DFT results

C₁₆H₂₁NOTi in P-1 by r2SCAN+rVV10 => electron density of states mass 19 m_e, effective density of conduction states at 300 K 2.1e+21 per cm³, distance to the next conduction band 0.00 eV, hole mass 8.7 m_e, hole density of states mass 7.6 m_e, effective density of valence states at 300 K 5.2e+20 per cm³
C₁₂H₁₂N₂S₂ in P2₁/c by r2SCAN+rVV10 => electron density of states mass 4.5 m_e, effective density of conduction states at 300 K 2.4e+20 per cm³, distance to the next conduction band 0.00 eV, hole mass 3.9 m_e, hole density of states mass 6.0 m_e, effective density of valence states at 300 K 3.7e+20 per cm³
C₁₄H₁₉NO₂ in P2₁ by r2SCAN+rVV10 => electron density of states mass 11 m_e, effective density of conduction states at 300 K 9e+20 per cm³, distance to the next conduction band 0.00 eV, hole mass 16 m_e, hole density of states mass 12 m_e, effective density of valence states at 300 K 1.1e+21 per cm³
Cs₂CoRhS₄ in Fddd by r2SCAN+rVV10 => electron density of states mass 8.6 m_e, effective density of conduction states at 300 K 6.4e+20 per cm³, distance to the next conduction band of its spin 0.00 eV, hole mass 1.2 m_e, hole density of states mass 3.5 m_e, effective density of valence states at 300 K 1.7e+20 per cm³
Rb2ReClF5 in I4mm by r2SCAN meta-GGA => electron density of states mass 33 m_e, effective density of conduction states at 300 K 4.8e+21 per cm³, distance to the next conduction band of its spin 0.00 eV, hole mass 32 m_e, hole density of states mass 15 m_e, effective density of valence states at 300 K 1.5e+21 per cm³
SrGaIrO₅ in C2/c by r2SCAN meta-GGA => electron density of states mass 12 m_e, effective density of conduction states at 300 K 9.9e+20 per cm³, distance to the next conduction band of its spin 0.00 eV, hole mass 2.2 m_e, hole density of states mass 8.4 m_e, effective density of valence states at 300 K 6.1e+20 per cm³
TiP₂O₇ in P2₁/c by r2SCAN meta-GGA => electron density of states mass 3.3 m_e, effective density of conduction states at 300 K 1.5e+20 per cm³, distance to the next conduction band 0.00 eV, hole mass 3.2 m_e, hole density of states mass 3.6 m_e, effective density of valence states at 300 K 1.7e+20 per cm³
Mn2P4O13 in C2221 by r2SCAN+U => electron density of states mass 7.3 m_e, effective density of conduction states at 300 K 5e+20 per cm³, distance to the next conduction band of its spin 0.00 eV, hole mass 5.0 m_e, hole density of states mass 5.0 m_e, effective density of valence states at 300 K 2.8e+20 per cm³